Calculated properties

Q: What does r²SCAN give for trigonal Ga3GeS4 (#156)?
A: The net magnetic moment is 0.00 μB per formula unit.

Task: estimate the r²SCAN+rVV10 result for triclinic Rb4GeTcS6 (#1).
Answer: net magnetic moment 0.00 μB per formula unit

Task: estimate the r²SCAN result for cubic YTaC2 (yttrium tantalum carbide) (#227).
Answer: net magnetic moment 0.00 μB per formula unit

Task: estimate the r²SCAN result for cubic TiTa3Os4Ir4Zn3Al (#215).
Answer: net magnetic moment 0.00 μB per formula unit

Task: estimate the r²SCAN+rVV10 result for rhombohedral ZnBeTe2 (zinc beryllium telluride) (#160).
Answer: net magnetic moment 0.00 μB per formula unit

Task: estimate the PBE result for hexagonal intermetallic CaMg2 (#194).
Answer: net magnetic moment 0.00 μB per formula unit

Q: What does r²SCAN give for rhombohedral Hg2HfF6 (mercury hafnium fluoride) (#160)?
A: The net magnetic moment is 0.00 μB per formula unit.

Task: estimate the r²SCAN+U+rVV10 result for NaFe(CO3)(SeO3) (R3).
Answer: net magnetic moment 0.00 μB per formula unit